Calculations on Sr$_4$MgAsP$_7$ [Cm] with optB88-vdW (remark: doubtful: it includes the strain energy of another functional's geometry) yield an enthalpy of mixing ΔH$_{mix}$ from the Cm end members Sr$_5$AsP$_7$ and Mg$_5$AsP$_7$ of 5.918 meV per atom.